DFT results

BaAg6O4 in Pnna (at 300 K) was studied in r2SCAN, where its median phonon mean free path for heat conduction equals 4.5 nm, its median velocity of the phonons responsible for heat conduction equals 1.0 km s⁻¹ and its median τ of heat-carrying phonons equals 3.9 ps.